r2SCAN gives Sr₂PtH₂ (space group P3̄m1, #164) a calculated density of 5.74 g/cm³ and a crystal binding energy relative to isolated atoms of 3.42 eV per atom.
PBE predicts that BaRh₃B₂ (space group P6/mmm, #191) has a calculated density of 9.08 g/cm³, an E_hull (compound itself excluded from the hull) of 11 meV atom⁻¹, a crystal binding energy relative to isolated atoms of 5.69 eV per atom and an electronic DOS g(EF) of 0.30 per eV per atom.
r²SCAN+rVV10 predicts that Cs2LiCoCl6 (space group R-3m) has a calculated density of 3.65 g/cm³, an E_hull (compound itself excluded from the hull) of 21 meV atom⁻¹ and a crystal binding energy relative to isolated atoms of 3.39 eV per atom.
r²SCAN+rVV10 predicts that NaNiF₄ (space group P2₁/c, #14) has a calculated density of 3.75 g/cm³ and an E_hull (compound itself excluded from the hull) of 5 meV atom⁻¹.
PBE predicts that LaSeBr (space group Pnma, #62) has a calculated density of 5.85 g/cm³ and a crystal binding energy relative to isolated atoms of 4.70 eV per atom.
r2SCAN gives Cu₂GaAlSe₂S₂ (space group C2, #5) a calculated density of 4.62 g/cm³, an E_hull (compound itself excluded from the hull) of 30 meV atom⁻¹ and a crystal binding energy relative to isolated atoms of 3.89 eV per atom.
PBE predicts that Lu₄Ir₇Ge₄Si₂ (space group I4/mmm, #139) has a calculated density of 13.95 g/cm³, an E_hull (compound itself excluded from the hull) of 1 meV atom⁻¹, a crystal binding energy relative to isolated atoms of 6.32 eV per atom and an electronic DOS g(EF) of 0.32 per eV per atom.
r2SCAN predicts that Ba₂CuSbO₆ (space group Fm3̄m, #225) has a calculated density of 7.01 g/cm³, an E_hull (compound itself excluded from the hull) of 53 meV atom⁻¹, a crystal binding energy relative to isolated atoms of 4.76 eV per atom and an electronic DOS g(EF) of 0.05 per eV per atom.
r²SCAN+rVV10 gives Li₂SiP₂ (space group Cc, #9) a calculated density of 2.03 g/cm³, an E_hull (compound itself excluded from the hull) of 20 meV atom⁻¹ and a crystal binding energy relative to isolated atoms of 3.63 eV per atom.
r2SCAN predicts that CaMgPt2O6 (space group C2/m) has a calculated density of 6.97 g/cm³, an E_hull (compound itself excluded from the hull) of 26 meV atom⁻¹ and a crystal binding energy relative to isolated atoms of 4.90 eV per atom.
r²SCAN+rVV10 gives Mo₂S₃ (space group P2₁/m, #11) a calculated density of 5.81 g/cm³, an E_hull (compound itself excluded from the hull) of 51 meV atom⁻¹, a crystal binding energy relative to isolated atoms of 5.09 eV per atom and an electronic DOS g(EF) of 0.34 per eV per atom. When Mo2S3 (P21/m) is measured, the density is 5.91 g/cm³ (288 K).
r²SCAN+rVV10 gives SrPdPtAs₂ (space group I4̄m2, #119) a calculated density of 9.02 g/cm³, an E_hull (compound itself excluded from the hull) of 100 meV atom⁻¹, a crystal binding energy relative to isolated atoms of 4.53 eV per atom and an electronic DOS g(EF) of 0.37 per eV per atom.